Computed values

crystal; space group; functional; average static dielectric constant; average polar optical phonon (POP) energy [meV]; ⟨ħω_ph⟩ [meV]; experimental value
silicon carbide; #156; DFT (r2SCAN); 9.9; 121; 75; SiC (phase not stated): static permittivity = 10.2 (300 K)